Computed values

We ran r2SCAN on Y2PdGe2 [C2/m] and found that its energy above the convex hull is 13 meV atom⁻¹, its atomization energy per atom is 5.03 eV atom⁻¹, its electronic density of states at the Fermi level N(E_F) is 0.42 per eV per atom, its bare electronic specific heat coefficient γ is 5.00 mJ/(mol K²) and its D_calc is 6.84 g cm⁻³.